DFT results

At the r2SCAN meta-GGA level, LaMnN2 in P1 shows a volume scaling exponent of the magnetic moment of 0.74 and a K of 125 GPa.